First-principles data

Fe2VSi in Fm-3m, j: 0.95, double counting: fixed, bands: r2scan, kelvin: 600 by r2SCAN+DMFT at 600 K with J = 0.95 eV and a fixed double counting, paramagnetic, with an assumed rate for phonons -> ρ (paramagnetic, DMFT, T = 600 K) 122 μΩ·cm